formula	space group	method	result
CaPtV<sub>2</sub>O<sub>8</sub>	P-3m1	DFT-r2SCAN	modulus of rigidity (G) 23.7 GPa; Young's modulus of elasticity 65.6 GPa; transverse contraction ratio 0.38; theoretical density 4.59 g/cm3; bulk modulus of elasticity 91.1 GPa; A<sub>U</sub> 2.3
Ba2RhSn6	P-3m1	DFT-r2SCAN	modulus of rigidity (G) 25.3 GPa; Young's modulus of elasticity 62.4 GPa; transverse contraction ratio 0.23; theoretical density 7.08 g/cm3; bulk modulus of elasticity 37.3 GPa; A<sub>U</sub> 0.19
lautite (CuAsS)	-	r²SCAN+rVV10	modulus of rigidity (G) 34 GPa; Young's modulus of elasticity 90 GPa
ZrWRh6	P4/mmm	DFT-r2SCAN	modulus of rigidity (G) 153 GPa; Young's modulus of elasticity 386 GPa; transverse contraction ratio 0.26; theoretical density 12.7 g/cm3; bulk modulus of elasticity 266 GPa; A<sub>U</sub> 0.30
Na<sub>3</sub>GaP<sub>2</sub>	Ibam	DFT-r2SCAN	modulus of rigidity (G) 14.4 GPa; Young's modulus of elasticity 36.6 GPa; transverse contraction ratio 0.27; theoretical density 2.46 g/cm3; bulk modulus of elasticity 25.3 GPa; A<sub>U</sub> 1.4
Ag<sub>3</sub>Au<sub>2</sub>In<sub>2</sub>	C2/m	DFT-r2SCAN	modulus of rigidity (G) 19.1 GPa; Young's modulus of elasticity 53.6 GPa; transverse contraction ratio 0.40; theoretical density 12 g/cm3; bulk modulus of elasticity 91.6 GPa; A<sub>U</sub> 2.2
Zr<sub>4</sub>In<sub>2</sub>CO	P-3m1	DFT-r2SCAN	modulus of rigidity (G) 69.5 GPa; Young's modulus of elasticity 177 GPa; transverse contraction ratio 0.27; theoretical density 7.23 g/cm3; bulk modulus of elasticity 131 GPa; A<sub>U</sub> 0.16
Y<sub>3</sub>RhIn<sub>5</sub>	P-62m	DFT-r2SCAN	modulus of rigidity (G) 47.2 GPa; Young's modulus of elasticity 117 GPa; transverse contraction ratio 0.24; theoretical density 7.27 g/cm3; bulk modulus of elasticity 76.7 GPa; A<sub>U</sub> 0.22
Sc5PS4	Immm	DFT-r2SCAN	modulus of rigidity (G) 62 GPa; Young's modulus of elasticity 156 GPa
HfNi4P2	P42/mnm	DFT-r2SCAN	modulus of rigidity (G) 87 GPa; Young's modulus of elasticity 230 GPa
TaNb<sub>14</sub>Ge	P4/mmm	DFT-r2SCAN	modulus of rigidity (G) 35.7 GPa; Young's modulus of elasticity 100 GPa; transverse contraction ratio 0.40; theoretical density 9.02 g/cm3; bulk modulus of elasticity 174 GPa; A<sub>U</sub> 0.50
CrRhAs	P-62m	DFT-r2SCAN	modulus of rigidity (G) 67.0 GPa; Young's modulus of elasticity 176 GPa; transverse contraction ratio 0.32; theoretical density 8.51 g/cm3; bulk modulus of elasticity 160 GPa; A<sub>U</sub> 0.03